Simulation summary

## Y₆Ge₂Te₃S(112̄) surface (C2/m, No. 12), top layer 3 Y, then Ge₂Te₃S
r²SCAN+rVV10 results
surface formation energy: 0.77 J/m2

## K2NiF4-type calcium orthosilicate(110) surface
r²SCAN results
surface formation energy: 1.18 J/m2

## half-Heusler LiMgP(111) surface
r²SCAN+rVV10 results
remark: may be polar
surface formation energy: 0.91 J/m2

## LuTaO₄ (lutetium orthotantalate) (I4₁/a, No. 88), (112) surface, top layer O, then 2 O
r²SCAN results
surface formation energy: 1.28 J/m2

## CaCoSi₂(0001) surface (R3̄m, No. 166), different surface termination
r²SCAN results
surface formation energy: 1.27 J/m2

## Ca₂VO₄(010) surface (Pbam, No. 55), 13.7 Å thick layer
r²SCAN results
surface formation energy: 1.45 J/m2

## CaPtSb(210) surface (Pnma, No. 62)
r²SCAN+rVV10 results
surface formation energy: 1.02 J/m2

## TaPd12Al3 (P4/mmm), (113) surface
r²SCAN results
surface formation energy: 1.71 J/m2

## ThSi (thorium monosilicide) (Pnma, No. 62), (101) surface, top layer Th, then Th and Si
r²SCAN results
surface formation energy: 1.54 J/m2

## Zn2SbN3 (Imm2), (301) surface
r²SCAN+rVV10 results
surface formation energy: 1.79 J/m2

## Ti₂V₃C₄(101) surface (C2/m, No. 12), top layer V, then Ti₂VC₄
r²SCAN results
surface formation energy: 2.13 J/m2

## In3Te2Se (I4/mmm), (112) surface
r²SCAN+rVV10 results
surface formation energy: 0.40 J/m2

## ZrGe₃(001) surface (Cmcm, No. 63), 5.7 Å thick layer
HISS results
remark: doubtful: it includes the strain energy of another functional's geometry
surface formation energy: 1.26 J/m2

## Ni3N (P6322), (20-21) surface, no spin
r²SCAN results
surface formation energy: 1.83 J/m2

## Sr₂Cu₃O₅(100) surface (Cmmm, No. 65), top layer Sr₂Cu₃O₅, then Sr₂Cu₃O₅
r²SCAN results
surface formation energy: 1.10 J/m2

## Ga₂S₃ (digallium trisulfide) (Imm2, No. 44), (100) surface, top layer Ga₂S₃, then Ga₂S₃
r²SCAN results
surface formation energy: 0.44 J/m2

## Mg₄InGa₃Sb₄Se₄(001) surface (Pm, No. 6)
r²SCAN+rVV10 results
surface formation energy: 0.51 J/m2

## AgAlTeS(010) surface (Cc, No. 9), top layer Ag, then Te
r²SCAN+rVV10 results
surface formation energy: 0.49 J/m2

## InO(OH) (Pmn21), (120) surface
r²SCAN+rVV10 results
surface formation energy: 1.24 J/m2

## Hg₂Cd(101) surface (I4/mmm, No. 139), top layer Hg, then Cd
r²SCAN results
surface formation energy: 0.43 J/m2

## Cu3Au-type HfRh₃(110) surface, top layer half a layer of Rh, then HfRh
r²SCAN results
surface formation energy: 2.54 J/m2

## Ba₂Ac₃O₂N₂H(001) surface (I4/mmm, No. 139)
r²SCAN+rVV10 results
surface formation energy: 0.39 J/m2

## Sr2Ag3Au (Cm), (010) surface, ending in Sr2Ag3Au over Sr2Ag3Au
r²SCAN results
surface formation energy: 0.80 J/m2

## BaMgTe₂(111) surface (Pnma, No. 62)
r²SCAN+rVV10 results
surface formation energy: 0.58 J/m2